formula  symmetry  method  magnetic moment [μB/formula unit]
orthorhombic strontium cadmium phosphide Sr2CdP2  Cmc2_1  r²SCAN  0.00